Calculated properties

r2SCAN+rVV10 predicts that ordered RaI1.5Br0.5 in C2/m has an EFG V_zz (Br) of -0.78 ×10²¹ V/m², an EFG asymmetry parameter η at the Br site of 0.25, an absolute value of eQV_zz/h at the bromine nucleus of 5.82 MHz and a maximum bromine nuclear quadrupole resonance (NQR) frequency of 2.94 MHz. r2SCAN+rVV10 predicts that NbCs2SCl5 in I4mm has an EFG V_zz (Cs) of -2.40 ×10²¹ V/m², an EFG asymmetry parameter η at the Cs site of 0.13, an absolute value of eQV_zz/h at the cesium nucleus of 0.199 MHz, a maximum cesium nuclear quadrupole resonance (NQR) frequency of 0.043 MHz, an EFG V_zz (Nb) of -9.77 ×10²¹ V/m² and an EFG asymmetry parameter η at the Nb site of 0.00. DFT (r2SCAN) predicts that Sr2MnZn2As2O2 in I4/mmm has an EFG V_zz (Sr) of 2.06 ×10²¹ V/m², an EFG asymmetry parameter η at the Sr site of 0.00, an absolute value of eQV_zz/h at the strontium nucleus of 15.2 MHz, a maximum strontium nuclear quadrupole resonance (NQR) frequency of 2.53 MHz, an EFG V_zz (Mn) of 12.5 ×10²¹ V/m² and an EFG asymmetry parameter η at the Mn site of 0.00. r2SCAN+U gives NbNiFrO2F4 in C2 an EFG V_zz (Ni) of 5.13 ×10²¹ V/m², an EFG asymmetry parameter η at the Ni site of 0.03, an absolute value of eQV_zz/h at the nickel nucleus of 20.1 MHz, a maximum nickel nuclear quadrupole resonance (NQR) frequency of 10.0 MHz, an EFG V_zz (Nb) of 13.6 ×10²¹ V/m² and an EFG asymmetry parameter η at the Nb site of 0.69. r2SCAN+rVV10 predicts that C14H18O10S2 in P-1 has an EFG V_zz (S) of -21.4 ×10²¹ V/m², an EFG asymmetry parameter η at the S site of 0.51, an absolute value of eQV_zz/h at the sulfur nucleus of 35.9 MHz and a maximum sulfur nuclear quadrupole resonance (NQR) frequency of 18.7 MHz. DFT (r2SCAN) predicts that Fr2AgBiF6 in Fm-3m has an EFG V_zz (Fr) of 0.00 ×10²¹ V/m², an EFG V_zz (Ag) of 0.00 ×10²¹ V/m², an EFG V_zz (Bi) of 0.00 ×10²¹ V/m², an EFG V_zz (F) of 6.58 ×10²¹ V/m² and an EFG asymmetry parameter η at the F site of 0.00. r2SCAN+U gives CoZnO3 in P-1 an EFG V_zz (Zn) of 2.77 ×10²¹ V/m², an EFG asymmetry parameter η at the Zn site of 0.54, an absolute value of eQV_zz/h at the zinc nucleus of 8.17 MHz, a maximum zinc nuclear quadrupole resonance (NQR) frequency of 2.33 MHz, an EFG V_zz (Co) of -15.5 ×10²¹ V/m² and an EFG asymmetry parameter η at the Co site of 0.04. DFT (r2SCAN) predicts that antiperovskite Cr3AsN has an EFG V_zz (As) of -6.10 ×10²¹ V/m², an EFG asymmetry parameter η at the As site of 0.00, an absolute value of eQV_zz/h at the arsenic nucleus of 45.9 MHz, a maximum arsenic nuclear quadrupole resonance (NQR) frequency of 22.9 MHz, an EFG V_zz (N) of 0.21 ×10²¹ V/m² and an EFG asymmetry parameter η at the N site of 0.00.